compound; space group; case; method; remark; result
LaMnIrSi2; I-4m2; -; DFT-r2SCAN; -; "unsigned quadrupole coupling constant (QCC) of Mn 7.49 MHz; highest ν_NQR(Mn) 2.01 MHz; EFG V_zz (Si) 2.37 ×10²¹ V/m²; electric field gradient asymmetry η at the silicon nucleus 0.73"
Al6AgNiRh4; C2/m; -; vdW-DF-cx; -; electronic DOS in a window of about ±0.4 eV centered on the Fermi energy 0.406 states/eV per atom
Mn3Zr2; Fdd2; -; DFT-r2SCAN; -; "plasma frequency ω_p 2.02 eV; Fermi velocity v_F (rms) 1.87 ×10⁵ m/s; ρλ 24.3 ×10⁻¹⁶ Ω m²; minimum plasma energy ħω_p 1.77 eV; maximum Drude plasma frequency 2.28 eV; ρλ product along the best axis 19.5 ×10⁻¹⁶ Ω m²"
InGeNbO6; P4_2nm; -; DFT-r2SCAN; -; "unsigned quadrupole coupling constant (QCC) of Ge 9.43 MHz; highest ν_NQR(Ge) 1.44 MHz; EFG V_zz (Nb) 2.18 ×10²¹ V/m²; electric field gradient asymmetry η at the niobium nucleus 0.30; unsigned quadrupole coupling constant (QCC) of Nb 16.9 MHz; highest ν_NQR(Nb) 2.79 MHz"
copper germanium sulphide; P31m; -; PET-MAD-S 1.6 (machine-learned potential); -; bulk modulus B 73 GPa
trigonal BaSi2; P-3m1; (10-11) surface; DFT-r2SCAN; -; work function 3.03 eV
AsOF; Pna2_1; +3% axial strain in the [001] direction; rVV10; doubtful: it relaxed to a cell whose proportions differ from the given one's by over 8%; lowest zone-center optical phonon frequency (negative if imaginary) 55.77 cm-1
GaCdPdBa; R3m; -2% axial strain in the [0001] direction; vdW-DF3-opt2; -; "electronic DOS in a window of about ±0.2 eV centered on the Fermi energy 0.643 states/eV per atom; Fermi velocity averaged over the Fermi surface 4.485 10⁵ m/s"